Computed values

Compound & Symmetry & Theory & Total spin moment [μB/formula unit] \\
\hline
N$_4$Sn$_3$Ta$_8$ & P$\bar{3}$ & DFT-r2SCAN & 0.00 \\
Fe$_2$Mo$_3$O$_8$ & P6$_3$mc & r2SCAN+U & 0.00 \\